LaAu3In4 in P4/mmm, neutral indium self-interstitial, supercell of 32 atoms / r²SCAN+D3(BJ)-ATM / N(E) within ~0.4 eV of E_F: 0.342 states/eV per atom
ordered In0.25Ga0.75As in Pmm2, biaxial ε_∥ = -1%, (010) plane / r²SCAN / total energy per atom referenced to zero strain: 2.215 meV atom⁻¹ / avg. in-plane stress (+ = tension): -1.489 GPa
PbTmInCl6 in P-31c / HSE (remark: 4f levels left out) / calculated smallest valence-to-conduction band separation at the same k-point: 4.30 eV
CdO (100)/BaHI (001) stack / r²SCAN+rVV10 / interfacial work of separation: 0.34 J m-2 / shortest interfacial contact distance: 3.16 Å / dipole-induced potential shift at the interface: 0.31 eV
Ba2Sn in Pnma, temp. 600 K / r²SCAN / median mean free path (MFP) of heat-conducting phonons: 5.5 nm / median velocity of the phonons responsible for heat conduction: 1.3 km/s / median relaxation time of heat-carrying phonons: 4.2 ps
W2S2SeTe in P3m1, -3% biaxial strain in the (0001) plane / rev-vdW-DF2 / atomic volume: 19.3 A^3/atom
Fe6AlGe in P4/mmm / r²SCAN / √⟨u²⟩ per Cartesian component for Fe at 0 K: 0.040 Å / √⟨u²⟩ per Cartesian component for Al at 0 K: 0.047 Å / √⟨u²⟩ per Cartesian component for Ge at 0 K: 0.038 Å
Fe5Al2Si in I4/mmm, (001) facet, top layer 2 Al, then 2 Fe / r²SCAN / work function φ: 3.83 eV
cubic Ni-I boracite (Ni3B7O13I) / r²SCAN+U and HSE06 / maximum e_33 over all directions: 2.95 C/m2 / maximum longitudinal piezoelectric coefficient d_33*: 21.1 pC/N / max. piezo charge constant d (shear mode): 36.5 pC/N / abs(d_h): 0.0 pC/N / effective g_33 along the optimum direction: 69.9 mV m/N / max. coupling kt²: 13.6 %
Sc3SBr7 in P3m1 / r²SCAN+rVV10 shifted to the HSE06 gap / E_onset (direct absorption, α = 1/μm): 3.73 eV / calculated blueshift of the absorption onset from the bandgap: 0.09 eV / E_onset (direct absorption, α = 10/μm): 4.23 eV / direct absorption coefficient at 589 nm: 0.00 per μm / maximum theoretical PV efficiency for a 0.5-micrometer-thick absorber (direct absorption only): 0.5 %
FeHf4S8 in F-43m / r²SCAN+rVV10 / E_f: -1.59 eV per atom
AgIn2SbTe2 in I-4m2, electrons / HSE06 + spin-orbit coupling / Seebeck coefficient at 300 K and a carrier concentration of 1e+18 cm⁻³: -124 μV/K / Seebeck coefficient at 300 K and a carrier concentration of 1e+19 cm⁻³: -44 μV/K